{"compound": "Si2STe2Se", "space_group": "Cm, no. 8", "method": "HSE12s", "remark": "doubtful: it includes the strain energy of another functional's geometry", "formation energy referenced to the Cm phases of Si2SSe3 and Si2STe3 [meV/atom]": 6.797}